Calculated properties

According to r2SCAN+rVV10, Cl₁₈PaTa₆ (#148) has a shortest Ta–Cl distance of 2.45 Å and a shortest Pa–Cl distance of 2.66 Å.

At the r²SCAN level, NbO₈Se₂Y (#64) shows a shortest Se–O distance of 1.71 Å, a shortest Nb–O distance of 1.80 Å and a shortest Y–O distance of 2.33 Å.

At the r²SCAN level, CoCu₂Ni₈ (#12) shows a first-neighbor distance r(Ni–Ni) of 2.43 Å, a shortest Co–Ni distance of 2.44 Å and a first-neighbor distance r(Cu–Cu) of 2.47 Å.

At the r2SCAN+rVV10 level, Au₂PTl (#122) shows a shortest Au–P distance of 2.34 Å and a shortest Au–Tl distance of 2.99 Å.

According to r²SCAN, CoScZr (#8) has a shortest Sc–Co distance of 2.59 Å and a shortest Zr–Co distance of 2.62 Å.

According to r²SCAN, Sc6IrP2 (P-62m) has a shortest Sc–Ir distance of 2.66 Å and a shortest Sc–P distance of 2.74 Å.

At the r2SCAN+rVV10 level, Ca₅Sb₂ (#15) shows a shortest Ca–Sb distance of 3.13 Å.

At the r²SCAN level, RuPd2Pt8 (C2/m) shows a shortest Ru–Pt distance of 2.73 Å, a first-neighbor distance r(Pt–Pt) of 2.74 Å and a first-neighbor distance r(Pd–Pd) of 2.77 Å.

At the r²SCAN level, scandium trialuminide (#194) shows a first-neighbor distance r(Al–Al) of 2.76 Å and a shortest Sc–Al distance of 2.93 Å.

At the r2SCAN+rVV10 level, Cl₅Cs₂Dy (#62) shows a shortest Dy–Cl distance of 2.56 Å and a shortest Cs–Cl distance of 3.43 Å.

At the r²SCAN level, Gd3Ru (Pnma) shows a shortest Gd–Ru distance of 2.72 Å.

According to r²SCAN, Ni₈W (#139) has a first-neighbor distance r(Ni–Ni) of 2.48 Å and a shortest W–Ni distance of 2.49 Å.

According to r2SCAN+rVV10, NpRb₄Se₅ (#79) has a shortest Np–Se distance of 2.68 Å and a shortest Rb–Se distance of 3.30 Å.

At the r²SCAN level, GeNbPd₄ (#15) shows a shortest Pd–Ge distance of 2.54 Å and a shortest Nb–Pd distance of 2.72 Å.

According to r²SCAN, AgAlCa (#62) has a shortest Ag–Al distance of 2.67 Å and a shortest Ca–Ag distance of 3.08 Å.

According to r2SCAN+U, FeLi₂O₈P₂Zn (#11) has a shortest P–O distance of 1.52 Å, a shortest Zn–O distance of 2.04 Å, a shortest Fe–O distance of 2.05 Å and a shortest Li–O distance of 2.08 Å.

At the r2SCAN+U level, F₄MgMn (#15) shows a shortest Mg–F distance of 1.95 Å and a shortest Mn–F distance of 2.12 Å.

According to r²SCAN, Ag₃Ca₂MgZn₄ (#115) has a shortest Ag–Zn distance of 2.57 Å, a shortest Mg–Zn distance of 2.72 Å and a shortest Ca–Ag distance of 3.19 Å.

According to r²SCAN, Sr4Cu3Zn (Pmm2) has a first-neighbor distance r(Cu–Cu) of 2.49 Å, a shortest Cu–Zn distance of 2.53 Å, a shortest Sr–Cu distance of 3.13 Å and a shortest Sr–Zn distance of 3.22 Å.

At the r²SCAN level, BaCa2(CO3)2F2 (Cmcm) shows a shortest C–O distance of 1.28 Å, a shortest Ca–F distance of 2.29 Å and a shortest Ba–F distance of 2.76 Å.

According to r2SCAN+U, MoO₅P (#9) has a shortest P–O distance of 1.53 Å and a shortest Mo–O distance of 1.69 Å.

At the r2SCAN+rVV10 level, KPSn (#160) shows a shortest Sn–P distance of 2.62 Å and a shortest K–P distance of 3.20 Å.

At the r2SCAN+rVV10 level, BaBi₂S₄ (#174) shows a shortest Bi–S distance of 2.55 Å and a shortest Ba–S distance of 3.17 Å.

At the r²SCAN level, Y2PdO4 (Pbca) shows a shortest Pd–O distance of 2.04 Å and a shortest Y–O distance of 2.21 Å.

According to r²SCAN, PrAgSn (P63mc) has a shortest Ag–Sn distance of 2.84 Å and a shortest Pr–Ag distance of 3.17 Å.

According to r²SCAN, BrO₄TcY (#12) has a shortest Tc–O distance of 1.72 Å, a shortest Y–O distance of 2.28 Å and a shortest Y–Br distance of 2.87 Å.

According to r²SCAN, AsS₂Sc₄ (#63) has a shortest Sc–S distance of 2.48 Å and a shortest Sc–As distance of 2.69 Å.

At the r²SCAN level, NiIn3Sn (C2/m) shows a shortest Ni–In distance of 2.59 Å and a shortest Ni–Sn distance of 2.59 Å.

According to r²SCAN, CoNi (#51) has a first-neighbor distance r(Co–Co) of 2.43 Å and a first-neighbor distance r(Ni–Ni) of 2.43 Å.

At the r²SCAN level, C₂Pu₂Th (#166) shows a shortest Pu–C distance of 2.42 Å and a shortest Th–C distance of 2.69 Å.

At the r²SCAN level, Hf3Rh4 (R-3) shows a shortest Hf–Rh distance of 2.66 Å and a first-neighbor distance r(Rh–Rh) of 2.77 Å.

According to r2SCAN+rVV10, Hf₈MnTe₆ (#59) has a shortest Mn–Hf distance of 2.66 Å and a shortest Hf–Te distance of 2.85 Å.